Simulation summary

| compound | symmetry | functional | result |
|---|---|---|---|
| BaSrIr<sub>4</sub>Ge<sub>4</sub> | Cmmm, orthorhombic | MACE-MPA-0 (machine-learned potential) | unit cell volume 411.9 Å³; number of formula units Z 2; volume per atom 20.60 Å³ |
| MnFe6In4TiO18 | P21212 | r2SCAN+U | unit cell volume 693.0 Å³; number of atoms in the cell 60 |
| BeSc<sub>2</sub>Te<sub>4</sub> | Pnma, orthorhombic | r2SCAN+rVV10 | conventional cell volume 788.5 Å³; number of formula units Z 4 |
| NaAgCO<sub>3</sub> | P6<sub>3</sub>/mmc, hexagonal | PBEsol+D3 | unit-cell volume (Z = 2) 143.4 Å³ |
| Heusler Ni2NbGa | Fm-3m | PBE+D3 | unit cell volume 207.5 Å³; number of atoms in the cell 16; volume per atom 12.97 Å³ |
| KNi<sub>2</sub>Po<sub>2</sub> | I4/mmm, tetragonal | r²SCAN | unit-cell volume 260.1 Å³; number of formula units Z 2 |
| MoPt2-type VPt<sub>2</sub> | - | r²SCAN | volume of the unit cell (6 atoms) 86.40 Å³ |
| Sr6CSeCl6 | P4/mmm | WC | volume of the conventional unit cell 407.4 Å³; number of formula units Z 1; volume per atom 29.10 Å³ |
| TiO<sub>2</sub>-B | - | LDA | volume of the conventional unit cell (24 atoms) 276.3 Å³ |
| LiNbO3-type ZnSnO<sub>3</sub> | R3c, rhombohedral | GGA-PBEsol | volume of the conventional unit cell (hexagonal axes) 337.0 Å³; number of atoms in the cell 30 |
| K<sub>3</sub>LaF<sub>6</sub> | C2/m, monoclinic | r²SCAN | unit cell volume 408.6 Å³; number of formula units Z 2; volume per atom 20.43 Å³ |
| ScB<sub>4</sub>As<sub>5</sub> | R3m, rhombohedral | PET-OMat-S (machine-learned potential) | cell volume V (hexagonal axes, 30 atoms) 476.7 Å³ |